K$_{2}$Ag (P6/mmm, no. 191) by r2SCAN -> bare plasma frequency ω$_{pl}$ 3.54 eV, root mean square (RMS) electron velocity on the Fermi surface 6.78 ×10⁵ m/s, ρλ 27.0 ×10⁻¹⁶ Ω m², smallest principal plasma frequency 3.46 eV, maximum Drude plasma frequency 3.69 eV, ρλ product along the best axis 22.8 ×10⁻¹⁶ Ω m²